| crystal | space group | system | method | remark | result | observed |
|---|---|---|---|---|---|---|
| francium magnesium tin telluride (Fr2MgSnTe4) | C2/c | - | hybrid DFT (HSE06) | - | calculated minimum direct band gap 1.35 eV | - |
| intermetallic CaMg3Ni2 | P6/mmm | - | DFT-PBEsol | - | enthalpy of formation -0.03 eV per atom | - |
| Sr3Ge2O7 | I4/mmm | - | DFT (r2SCAN) | - | volume per atom 12.1 Å³/atom | - |
| intermetallic LuScIrZn | P4/nmm | - | DFT (r2SCAN) | - | magnetization M 0.00 μB/atom | - |
| D022 NbPd3 | I4/mmm | - | DFT-PBEsol | - | ρ_ph(300 K) in the ab plane 10.93 μΩ-cm; phonon-limited resistivity along the c axis at room temperature 18.36 μΩ-cm; total EPC strength λ 0.233; electron mean free path at room temperature 12.12 nm | - |
| O3-NaVO2 | - | - | DFT (r2SCAN) | - | ρ 4.26 g/cc | - |
| hafnium zirconium selenide (HfZr3Se8) | P-3m1 | isolated sheet, 1L nanosheet | PBE+D3(BJ) | - | cleaving energy 0.44 J m-2 | - |
| lithium iridium hydride (Li2IrH) | Immm | - | DFT (r2SCAN) | - | enthalpy of formation -0.21 eV per atom | - |
| sodium scandium telluride (NaScTe2) | R-3m | temperature: 600, bands: hse06, carriers: electrons, doping: 19 | strained cells' stresses (r2SCAN+rVV10) | - | longitudinal elastic modulus (AMSET input) 69 GPa | - |
| Ba2CuO2Cl | R-3m | uniaxial [0001] strain of +1.5% | PET-MAD-S 1.6 (machine-learned potential) | - | strain energy per atom 0.774 meV atom⁻¹; uniaxial stress (+ tensile, − compressive) 0.632 GPa | - |
| RbNaEuNbO5 | P4/nmm | - | DFT (r2SCAN) | - | volume per atom 15.0 Å³/atom | - |
| K2Te | Fm-3m | - | DFT-PBEsol | - | isotropic Poisson ratio (VRH) 0.290; longitudinal sound speed in the polycrystalline material 3.032 km s⁻¹; shear sound speed (polycrystalline) 1.649 km s⁻¹; Debye temperature from elastic wave velocities 154.8 K | - |
| potassium manganese chloride (KMnCl3) | R-3c | - | r2SCAN+U | - | ρ 2.64 g/cc | KMnCl3 (tetragonal perovskite): density = 2.67 g/cm³ (flotation in toluene) |
| intermetallic TiW2 | P-3m1 | - | PBE+SOC | - | mean density of states in a window of roughly ±0.2 eV centred on E_F 1.052 states/eV per atom; mean Fermi velocity ⟨v_F⟩ 3.589 10⁵ m/s | - |
| TiOBr2 | C2 | - | DFT (r2SCAN) | - | ε_∞ (r2SCAN) 5.23 | - |
| zircon-type ZrSiO4 | - | - | DFT-PBEsol | - | Debye temperature from elastic wave velocities 701.1 K | Debye temperature = 725 K (zircon, from elastic constants set iii) |
| Pt3Be4 | I4/mmm | wavelength: 633, thickness: 10 | r2SCAN+rVV10, from the optical spectrum | - | free-carrier plasma frequency ω_p 5.60 eV | - |
| Ca2TaO6H3 | P6_3cm | - | a learned potential, harmonic, on a structure that the potential relaxed and DFT didn't | - | lowest Γ-point optical phonon frequency from a machine-learned potential (negative if imaginary) 28 cm^-1; ω_max(Γ) (MLIP, no LO-TO splitting) 3520 cm^-1; lowest vibrational wavenumber among modes that double the unit cell (machine-learned force field, negative when imaginary) 20 cm^-1; largest imaginary phonon frequency from a machine-learning potential (given as negative, 0 if none) 0 cm^-1; phonon ω_max (MLIP) 3521 cm^-1; average vibrational frequency calculated with a machine-learned force field 692 cm^-1 | - |
| intermetallic ScMgZr2 | P4mm | - | DFT (r2SCAN) | - | volume per atom 23.3 Å³/atom | - |
| cesium zinc fluoride (CsZnF3) | P6_3/mmc | - | DFT (r2SCAN) | - | ρ 4.72 g/cc; energy relative to competing phases 10 meV atom⁻¹; energy of cohesion 3.73 eV per atom | - |
| magnesium molybdenum fluoride (Mg2Mo3F15) | P2/m | - | DFT (r2SCAN) | - | volume per atom 16.3 Å³/atom | - |
| tetragonal KSbF6 | P4_2/mcm | - | hybrid DFT (HSE06) | - | calculated minimum direct band gap 7.72 eV | - |
| Zn2SeS | P-4m2 | - | DFT-PBEsol | - | ρ 4.830 g/cc; average nearest-neighbor distance 2.360 angstrom; average distance from Se to its 4 nearest neighbors 2.424 angstrom; average distance from S to its 4 nearest neighbors 2.339 angstrom | - |
| antifluorite Li2Te | Fm-3m | +2.4% uniaxial strain along [111] | PBEsol on HSE06 bands+SOC | - | μ_n (directional avg., T = 300 K) 114.3 cm² V⁻¹ s⁻¹; electron mobility along the stress direction at room temperature 112.3 cm² V⁻¹ s⁻¹; mean transverse electron mobility (⊥ to the loading axis, 300 K) 115.2 cm² V⁻¹ s⁻¹; directionally averaged hole mobility at room temperature 54.14 cm² V⁻¹ s⁻¹; hole mobility along the stress direction at room temperature 25.59 cm² V⁻¹ s⁻¹; average μ_h normal to the stress axis at room temperature 68.42 cm² V⁻¹ s⁻¹ | - |
| Ag2MnTeO6 | P-31c | - | r2SCAN+U | the magnetic order is undecided | magnetization M 0.00 μB/atom | - |
| WMo2Te2O15 | R3c | - | DFT (r2SCAN) | - | ρ 5.91 g/cc; energy relative to competing phases 50 meV atom⁻¹; energy of cohesion 4.93 eV per atom | - |
| AsClF4 | P1 | - | r2SCAN+rVV10 | - | electron effective mass 1.09 m_e | - |
| BAlN2 | P-4m2 | - | HSE06@PBE | - | calculated direct band gap 4.444 eV | - |
| lithium chromium oxide (LiCr2O4) | Imma | - | DFT (r2SCAN) | - | magnetization M 0.00 μB/atom | - |
| Sr2DyCu3O6 | P4/mmm | - | DFT (r2SCAN) | 4f moments left out | magnetization M 0.00 μB/atom | - |
| Pt3SbP | P4mm | - | DFT (r2SCAN) | - | volume per atom 18.3 Å³/atom | - |
| Ag2EuSiSe4 | I222 | - | r2SCAN+rVV10 | - | ρ 6.13 g/cc; energy relative to competing phases 1 meV atom⁻¹; energy of cohesion 3.88 eV per atom | - |